First-principles data

C14H13BN6ORuS [P-1]
functional: r2SCAN+rVV10
energy above hull: 294 meV/atom
cohesive energy: 5.08 eV/atom
density: 1.79 g/cm³

Y2HgS4 [Fd-3m]
functional: r2SCAN+rVV10
energy above hull: 28 meV/atom
cohesive energy: 4.88 eV/atom
density: 4.76 g/cm³
formation energy with spin-orbit coupling: -1.776 eV/atom

RbTi2Br6 [C2/m]
functional: r2SCAN+U+rVV10
energy above hull: 37 meV/atom
density: 3.62 g/cm³

AgMg2InSe4 [I-42m]
functional: r2SCAN+rVV10
energy above hull: 17 meV/atom
cohesive energy: 3.50 eV/atom
density: 4.55 g/cm³

GaPaSnO6 [P-31c]
functional: r²SCAN
energy above hull: 49 meV/atom
cohesive energy: 5.93 eV/atom
density: 7.70 g/cm³
formation energy with spin-orbit coupling: -2.661 eV/atom

Na5P3O10 [C2/c]
functional: r²SCAN
energy above hull: 7 meV/atom
cohesive energy: 4.86 eV/atom
density: 2.59 g/cm³
experiment: Na5P3O10 (phase not stated): density 2.52 g/cm³

LiSrBrCl2 [P21/m]
functional: r2SCAN+rVV10
energy above hull: 81 meV/atom
cohesive energy: 3.93 eV/atom
density: 2.95 g/cm³

Cs2PrSmSe4 [P2/m]
functional: r2SCAN+rVV10
remark: 4f levels left out
energy above hull: 3 meV/atom
density: 5.33 g/cm³

Eu2TeBr2 [R-3m]
functional: r2SCAN+rVV10
energy above hull: 47 meV/atom
cohesive energy: 4.19 eV/atom
density: 5.59 g/cm³
formation energy with spin-orbit coupling: -2.130 eV/atom

TlAuBr2Cl2 [C2/c]
functional: r2SCAN+rVV10
energy above hull: 0.0 meV/atom
cohesive energy: 2.61 eV/atom
density: 6.11 g/cm³
formation energy with spin-orbit coupling: -0.621 eV/atom

K6AtCl5 [C2/m]
functional: r2SCAN+rVV10
energy above hull: 26 meV/atom
density: 2.61 g/cm³
formation energy with spin-orbit coupling: -2.109 eV/atom

Sr2GeS4 [Ama2]
functional: r2SCAN+rVV10
energy above hull: 0.0 meV/atom
cohesive energy: 4.55 eV/atom
density: 3.51 g/cm³
experiment: Sr2GeS4 (monoclinic, P21/m): density 3.56 g/cm³ (calculated from X-ray cell)

KNaTlSb [F-43m]
functional: r2SCAN+rVV10
energy above hull: 75 meV/atom
cohesive energy: 2.17 eV/atom
density: 5.30 g/cm³
formation energy with spin-orbit coupling: -0.364 eV/atom

Tl2PbHfSe4 [C2/c]
functional: r2SCAN+rVV10
energy above hull: 0.0 meV/atom
cohesive energy: 4.11 eV/atom
density: 8.24 g/cm³
formation energy with spin-orbit coupling: -0.885 eV/atom

C18H10F4N2O5Zn [P-1]
functional: r2SCAN+rVV10
energy above hull: 294 meV/atom
cohesive energy: 5.27 eV/atom
density: 1.96 g/cm³

YMoN3 [Cmcm]
functional: r²SCAN
energy above hull: 16 meV/atom
cohesive energy: 5.92 eV/atom
density: 5.57 g/cm³

MnPa2MoO8 [I-4m2]
functional: r2SCAN+U
energy above hull: 54 meV/atom
density: 8.65 g/cm³
formation energy with spin-orbit coupling: -3.150 eV/atom

CsMn4Cl9 [I41/a]
functional: r2SCAN+U+rVV10
energy above hull: 0.0 meV/atom
density: 3.23 g/cm³
experiment: density 3.22 g/cm³ (X-ray density)

Tl3Y2SbS6 [C2/m]
functional: r2SCAN+rVV10
energy above hull: 11 meV/atom
cohesive energy: 4.37 eV/atom
density: 5.95 g/cm³
formation energy with spin-orbit coupling: -1.245 eV/atom

SmH3 [P-3c1]
functional: r²SCAN
remark: 4f levels left out
energy above hull: 0.0 meV/atom
density: 6.08 g/cm³
experiment: SmH3 (hexagonal, P-3c1): density 6.06 g/cm³

Li3Ho2ErSe6 [C2/m]
functional: r²SCAN
remark: 4f levels left out
energy above hull: 0.0 meV/atom
density: 6.02 g/cm³

Sr2AcTaO6 [P21/c]
functional: r²SCAN
energy above hull: 31 meV/atom
cohesive energy: 6.54 eV/atom
density: 7.25 g/cm³
formation energy with spin-orbit coupling: -3.325 eV/atom

K2SmPuTe4 [P2/m]
functional: r2SCAN+rVV10
remark: 4f levels left out
energy above hull: 0.0 meV/atom
density: 5.62 g/cm³
net moment without 4f moments: 0.00 μB per formula unit

Bi3ScCr2O12 [C2/c]
functional: r²SCAN
energy above hull: 0.0 meV/atom
cohesive energy: 4.83 eV/atom
density: 6.49 g/cm³
formation energy with spin-orbit coupling: -1.867 eV/atom

BeSiO3 [Ibam]
functional: r²SCAN
energy above hull: 28 meV/atom
cohesive energy: 6.38 eV/atom
density: 2.69 g/cm³

TaSb3O8 [Pc]
functional: r²SCAN
energy above hull: 0.0 meV/atom
cohesive energy: 5.15 eV/atom
density: 7.00 g/cm³
formation energy with spin-orbit coupling: -1.950 eV/atom

K2PbHgF6 [P4mm]
functional: r²SCAN
energy above hull: 75 meV/atom
cohesive energy: 3.40 eV/atom
density: 5.00 g/cm³
formation energy with spin-orbit coupling: -2.339 eV/atom

Cs2PaI5Br [I4mm]
functional: r2SCAN+rVV10
energy above hull: 3 meV/atom
cohesive energy: 3.49 eV/atom
density: 4.95 g/cm³
formation energy with spin-orbit coupling: -1.574 eV/atom

Na2Rh2ZrO6 [C2/m]
functional: r²SCAN
energy above hull: 74 meV/atom
cohesive energy: 5.18 eV/atom
density: 5.43 g/cm³

AuS2Br2 [P-1]
functional: r2SCAN+rVV10
energy above hull: 1 meV/atom
cohesive energy: 2.69 eV/atom
density: 5.09 g/cm³
formation energy with spin-orbit coupling: -0.107 eV/atom

SrEu2(AsO4)2 [R-3m]
functional: r²SCAN
energy above hull: 52 meV/atom
cohesive energy: 5.14 eV/atom
density: 6.18 g/cm³

Tb2Au5F21 [P-1]
functional: r²SCAN
remark: 4f levels left out
energy above hull: 0.0 meV/atom
density: 6.71 g/cm³
formation energy with spin-orbit coupling: -2.148 eV/atom